Crystal & Space group & Theory & Magnetic moment [μB/formula unit] \\
\hline
Cr2Rh3 & Cmcm & r2SCAN+rVV10 & 0.00 \\
Ru3Pt & P-6m2 & DFT (r2SCAN) & 0.00 \\
Ta9O21(PO4) & I-4 & hybrid DFT (HSE06) & 0.00 \\
NaFeSnO4 & Pmc21 & r2SCAN+U & 0.00 \\
BaCu2S2 & Pnma & hybrid DFT (HSE06) & 0.00 \\
Pb2OIF & Cmme & vdW-DF3-opt2 & 0.00 \\
Cd2CrPO6 & Cmcm & PBE+U & 0.00 \\
C15 HfZn2 & Fd-3m & PBE0 & 0.97 \\